DFT results

crystal, symmetry, functional, remark, result
Rb9In4As7, P-1, r2SCAN+rVV10, -, total magnetization per formula unit 0.00 μB
La2Ir2Al, Cmce, r2SCAN meta-GGA, -, total spin moment 0.00 μB per formula unit
NaRuTeO6, R3, r2SCAN meta-GGA, -, total magnetic moment 0.00 μB per formula unit
Tl2SrF4, I4/mmm, vdW-DF-cx, -, magnetic moment per formula unit 0.00 μB
AlNpO3, R-3c, r2SCAN meta-GGA, -, magnetic moment per formula unit 0.00 μB
MnFe3PdPt5, Pmm2, BEEF-vdW, not the ground state, magnetic moment 15.10 μB/formula unit
SrSiOTeSe, P212121, HSE06+D3, -, total magnetization per formula unit 0.00 μB
Ba2MgO3, C2/c, HSE06 hybrid DFT, -, magnetic moment 0.00 μB per formula unit
ScZr4Ti3Fe16, P-43m, DFT (PBEsol), -, total magnetization per formula unit 22.40 μB
ScWO4, Cmmm, r2SCAN+U, -, total magnetic moment 0.00 μB/formula unit
YRuSi3, I4mm, r2SCAN meta-GGA, -, total spin moment 0.00 μB/formula unit
Ca2LaMg3, P4/mmm, r2SCAN meta-GGA, -, total magnetic moment per formula unit 0.00 μB
K4Na2LiAl3Ge2O12, P1, r2SCAN meta-GGA, -, magnetic moment 0.00 μB per formula unit
CsAl2I5Cl2, Fdd2, DFT (PBE), -, net magnetic moment 0.00 μB/formula unit
Mn6RhSi, Fm-3m, r2SCAN meta-GGA, -, magnetic moment 5.67 μB/formula unit
wurtzite-stannite Cu2MgSiS4, -, r2SCANh, -, total magnetic moment 0.00 μB per formula unit
TiNbC, Cmmm, r2SCAN meta-GGA, -, net magnetic moment 0.00 μB/formula unit
ThCuAl, P6_3mc, r2SCAN meta-GGA, -, total magnetic moment per formula unit 0.00 μB
Zr3SnN, P6_3/mmc, DFT (PBE), -, magnetic moment 0.00 μB/formula unit
Ca3Fe2O6, R-3c, r2SCAN meta-GGA, another spin order may be lower, net magnetic moment 6.00 μB per formula unit
L12 Fe3Ga, Pm-3m, HSE06 hybrid DFT, -, magnetic moment 8.13 μB per formula unit
Mg5CrSe6, C2/m, r2SCAN meta-GGA, -, total magnetization per formula unit 0.00 μB
Na2InBi, P4/mmm, r2SCAN meta-GGA, -, total spin moment 0.00 μB per formula unit
Cr4GeS8, F-43m, r2SCAN meta-GGA, -, total spin moment 0.00 μB per formula unit
NaLi2Au4, I4/mmm, r2SCAN meta-GGA, -, total magnetic moment 0.00 μB per formula unit
Ca2N, R-3m, vdW-DF-cx, -, magnetic moment 0.00 μB/formula unit
CeCo2Zn, P6_3/mmc, r2SCAN meta-GGA, -, magnetic moment 0.00 μB/formula unit
Na2PdS2, Cmc2_1, HSE06+D3, -, magnetic moment 0.00 μB per formula unit
Li2V(PO4)F2, Pna2_1, r2SCAN+U, the magnetic order is undecided, total magnetization per formula unit 2.0 μB
Mg2Pt5Si3, Cmc21, r2SCAN+rVV10, -, net magnetic moment 0.00 μB per formula unit
TlAgFe2Br8, C2/m, r2SCAN+U+rVV10, -, total magnetic moment 0.00 μB per formula unit
NaCu4Se3, R-3m, r2SCAN meta-GGA, -, magnetic moment per formula unit 0.00 μB